Simulation summary

Calculations on NbOClBr2 (space group C2) with rVV10 yield a volume of the conventional unit cell (Z = 4) of 502.3 Å³.